Calculated properties

crystal & space group & system & method & remark & result \\
\hline
sodium trihydrogen selenite & P2_1/c, no. 14 & - & r²SCAN+rVV10 & - & adhesion energy per unit area on Ag(001) calculated with r2SCAN+rVV10 0.35 J m⁻²; Ag(001) interface energy σ_int from r2SCAN+rVV10 1.23 J m⁻²; W_ad/W_coh with Ag(001) (r²SCAN+rVV10) 0.14 \\
LuZr2N3 & P-3m1, no. 164 & - & optB88-vdW & - & volume 12.6 A^3/atom \\
L12-ordered Cu3Ag & - & - & r2SCAN meta-GGA & - & average second-order on-site IFC of Cu atoms 91 N/m; average second-order on-site IFC of Ag atoms 145 N/m \\
Ba2Ni(PO4)2 & P2_1/c, no. 14 & - & r²SCAN+U & - & electron DOS mass m_de 30 m₀; effective DOS N_c (T = 300 K) 4.1e+21 per cm³; energy separation to the next conduction band of the same spin 0.00 eV; valence-band hole effective mass 35 m₀; hole density-of-states effective mass 16 m₀; effective valence band density of states (300 K) 1.5e+21 per cm³ \\
delafossite copper(I) gallium oxide & - & (01-12) facet & r²SCAN+rVV10 & - & surface ionisation potential from a semi-local functional 5.11 eV; surface semilocal EA 3.79 eV \\
Ti2CuAu & P4/mmm, no. 123 & - & r2SCAN meta-GGA & - & avg. spin mag. moment per Ti (own + induced) 0.95 μ_B \\
Sr2AgIn6 & C2/m, no. 12 & - & r2SCAN meta-GGA & - & resistivity–mean free path product along the worst axis 22.4 ×10⁻¹⁶ Ω m² \\
ZrTeO5 & C2/c & at 600 K & r2SCAN meta-GGA & - & size of cubic forces relative to harmonic forces in per cent for classical thermal motion 18; four-phonon scattering as a percentage of all scattering of heat-carrying phonons 9; coherences' conductivity κ_C as a percentage of total lattice thermal conductivity 13 \\
iron(III) oxyfluoride & Pnma, no. 62 & - & r²SCAN+U & - & mean atoms-in-molecules (AIM) charge on Fe 1.98 e; mean atoms-in-molecules (AIM) charge on O -1.20 e; mean atoms-in-molecules (AIM) charge on F -0.78 e \\
Rb2TlAsO3 & P2_13, no. 198 & - & r2SCAN meta-GGA & no self-trapped carrier was found & E_ST (hole) 0.00 eV \\
Ca2Ag5Ga2 & P4/mmm, no. 123 & - & r2SCAN meta-GGA & metallic, and in good metals electrons carry most of the heat & Pugh's ductility index (B/G) 5.69; longitudinal speed of sound 3.40 km/s; shear-wave speed c_s 1.28 km/s; average sound speed v_avg 1.46 km/s; Θ_D 158 K; minimum lattice thermal conductivity κ_min 0.44 W/mK \\
Fe2NiAu & P4/mmm & - & r2SCAN meta-GGA & - & bulk modulus B_0 179 GPa \\
CrAu14Sn & Amm2, no. 38 & - & r2SCAN meta-GGA & - & average atomic basin volume of chromium from Bader analysis 11.8 Å3; average atomic basin volume of gold from Bader analysis 18.2 Å3; average atomic basin volume of tin from Bader analysis 17.2 Å3 \\
Ca2Fe2O7 & Imma, no. 74 & - & r²SCAN+U & - & elastic tensor component C11 280 GPa; elastic tensor component C12 99.9 GPa; elastic tensor component C13 69.7 GPa; elastic tensor component C22 242 GPa; elastic tensor component C23 94.2 GPa; elastic tensor component C33 276 GPa \\
RbTl2PuI6 & R3, no. 146 & - & r²SCAN+rVV10 shifted to the HSE06 gap & - & n_⊥c (λ = 589 nm) 2.02; n (E ∥ c, λ = 589 nm) 1.99 \\
AgCu3Mn4O12 & Im-3, no. 204 & - & r²SCAN+U & - & Pugh's ductility index (B/G) 2.10; longitudinal speed of sound 7.34 km/s; shear-wave speed c_s 3.96 km/s; average sound speed v_avg 4.42 km/s; Θ_D 625 K; minimum lattice thermal conductivity κ_min 1.9 W/mK \\
K4CeAc3O8 & R-3m, no. 166 & - & r²SCAN+U & - & Ce spin moment magnitude (with SOC) 0.93 μ_B; net spin magnetisation including spin-orbit coupling 0.99 μB per formula unit \\
Ba3Ag2In & Cmmm, no. 65 & - & r2SCAN meta-GGA & - & DOS at the Fermi level 0.63 per eV per atom \\
K8I3BrCl4 & R-3m, no. 166 & - & r²SCAN+rVV10 shifted to the HSE06 gap & - & n_⊥c (λ = 589 nm) 1.66; n (E ∥ c, λ = 589 nm) 1.67 \\
TaNb5P6 & Amm2 & - & DFT (PBEsol) & - & E_f -1.08 eV per atom \\
AuBiS & P1, no. 1 & - & DFT (PBEsol) & - & bulk modulus B_0 35 GPa \\
barium tetrafluoroborate & C2/m, no. 12 & (100) facet, outermost layer F, subsurface B, from the bulk band edges & HSE06 hybrid DFT & - & valence band maximum below the vacuum level 12.47 eV \\
Cr2Ni3Pt4 & C2/m, no. 12 & - & r2SCAN meta-GGA & - & principal component of the electric field gradient at the chromium site 0.96 ×10²¹ V/m²; magnitude of the Cr quadrupole coupling constant 3.47 MHz; highest Cr NQR frequency 1.78 MHz \\
LaYCu2Ga2 & P-3m1, no. 164 & - & r2SCAN meta-GGA & - & La 5d partial density of states at the Fermi level per eV per La atom 0.90; La 4f partial density of states at the Fermi level per eV per La atom 0.094; Y 4d partial density of states at the Fermi level per eV per Y atom 0.61; Cu 3d partial density of states at the Fermi level per eV per Cu atom 0.14; Ga 4s partial density of states at the Fermi level per eV per Ga atom 0.015; Ga 4p partial density of states at the Fermi level per eV per Ga atom 0.70 \\